Computed values

Sr3Cu2Si3 in Amm2 was studied in DFT (PBEsol), where its conventional cell volume equals 398.7 Å³ and its number of atoms in the cell equals 16.
WSiB in P63mc, no. 186 was studied in r2SCAN meta-GGA, where its volume of the conventional unit cell (Z = 2) equals 72.30 Å³.
Within r²SCAN+U+rVV10, CoICl in Pna21 is found to have a unit cell volume of 368.2 Å³ and a number of atoms in the cell of 12.
Ca3GeTe4 in R3m, no. 160 was studied in rev-vdW-DF2, where its volume of the conventional unit cell (hexagonal axes, 24 atoms) equals 750.0 Å³.
Within DFT-LDA, YIn2ScN4 in R3m, no. 160 is found to have a unit-cell volume (hexagonal axes, Z = 3) of 298.6 Å³.
Cu6Ag2PtIr in Pm, no. 6 was studied in r²SCAN+rVV10, where its unit cell volume (10 atoms) equals 132.8 Å³ and its volume per atom equals 13.28 Å³.
ZnIrCa4 in C2/c, no. 15 was studied in MACE-MPA-0 (machine-learned potential), where its conventional cell volume equals 704.5 Å³ and its number of formula units Z equals 4.
Ga2Al4Tl6S3Se9 in Cm, no. 8 was studied in PBE+D3(BJ), where its conventional cell volume (Z = 2) equals 1291 Å³ and its volume per atom equals 26.89 Å³.
Within PET-MAD-S 1.6 (machine-learned potential), cubic perovskite CaCsBr3 is found to have a conventional cell volume of 185.8 Å³ and a number of formula units Z of 1.
Within r²SCAN+rVV10, PdK2Te2 in Immm, no. 71 is found to have a volume of the unit cell (Z = 2) of 319.1 Å³.
Within r2SCAN meta-GGA, MoV4C4 in P21/c, no. 14 is found to have a volume of the unit cell (36 atoms) of 362.5 Å³.
Within r2SCAN meta-GGA, GaPdLi2 in F-43m, no. 216 is found to have a unit-cell volume of 221.4 Å³ and a number of formula units Z of 4.
Within DFT (PBEsol), WZnBa2O6 in Fm-3m, no. 225 is found to have a volume of the unit cell (40 atoms) of 527.5 Å³.
CuSr2SbO6 in P-1, no. 2 was studied in r2SCAN meta-GGA, where its unit-cell volume (10 atoms) equals 122.2 Å³.
Within r2SCAN meta-GGA, Ni2MnTe2 in P-3m1 is found to have a cell volume V (Z = 1) of 96.85 Å³.
PbNbHf2 in P4/mmm, no. 123 was studied in r2SCAN meta-GGA, where its unit cell volume (Z = 1) equals 85.36 Å³.